Computed values

compound; space group; method; result
BiGaO₃; C2/m, no. 12; GGA-PBE; unit cell volume (Z = 4) 276.1 Å³
In₅N₆Sc; Cm, no. 8; GFN1-xTB (tight binding); "conventional cell volume 347.2 Å³; number of formula units Z 2"
Cu₃FeS₄; P4̄3m, no. 215; HSE; volume of the conventional unit cell (Z = 1) 158.0 Å³
V3CoNi2Si3; P3m1; GGA-PBEsol; "unit cell volume 119.3 Å³; number of atoms in the cell 9"
C₂CeN₂Zr₃; P2₁/m, no. 11; GGA-PBEsol; "cell volume (Z = 2) 210.4 Å³; volume per atom 13.15 Å³"
LaRhGa; Amm2; PET-OMat-S (machine-learned potential); "volume of the conventional unit cell 137.0 Å³; number of atoms in the cell 6"
BiIn2AlS6; C2/c; r2SCAN+rVV10; "cell volume V 999.6 Å³; number of atoms in the cell 40"
DyPRh; P6̄m2, no. 187; r²SCAN; "unit cell volume 55.23 Å³; number of formula units Z 1"
BiSb3Te6; Pm; SCAN+rVV10; conventional cell volume (10 atoms) 328.8 Å³
Ge₂LaMn₂; I4/mmm, no. 139; r²SCAN; volume of the conventional unit cell (10 atoms) 197.3 Å³
HfS₆SnTi; R3, no. 146; PET-OMat-S+D3(BJ) (machine-learned potential); cell volume (hexagonal axes, Z = 3) 563.6 Å³
Ag₃CdIn₄La₄Mg₄; P4̄3m, no. 215; r2SCAN+SOC; volume of the conventional unit cell (Z = 1) 403.2 Å³
Ba₂CrMgO₆; Fm3̄m, no. 225; r²SCAN; volume of the unit cell (Z = 4) 499.4 Å³
BiFPo; R3̄m, no. 166; vdW-DF-cx; "volume of the unit cell (hexagonal axes, 18 atoms) 485.1 Å³; volume per atom 26.95 Å³"
AsCa₄K₄P₃; Pmm2, no. 25; PET-OMat-S (machine-learned potential); "volume of the unit cell 387.4 Å³; number of formula units Z 1"
GeSe₆Si₂; P2₁/c, no. 14; r2SCAN+rVV10; "cell volume V 970.6 Å³; number of atoms in the cell 36"
CoCuRu₂Ti₄; Amm2, no. 38; PET-OMat-S (machine-learned potential); cell volume (Z = 2) 228.4 Å³
IrRhZnGa; F-43m; GGA-PBEsol; "unit cell volume 214.1 Å³; number of formula units Z 4"
AlCaF₆Li; P312, no. 149; GGA-PBE; "cell volume V 108.9 Å³; number of atoms in the cell 9"
HgS₂Se₂Zn₃; Pmm2, no. 25; BEEF-vdW; unit-cell volume (8 atoms) 191.6 Å³
In2GaTe3; P-3m1; vdW-DF2; "conventional cell volume 206.0 Å³; number of atoms in the cell 6"
CuLaSiTa; I4₁/amd, no. 141; r²SCAN; "cell volume 652.8 Å³; number of formula units Z 8"
Cu2NI; C2; GGA-PBEsol; "cell volume 154.4 Å³; number of atoms in the cell 8"
B2 NiSi; -; GGA-PBE; "unit cell volume 22.91 Å³; number of formula units Z 1"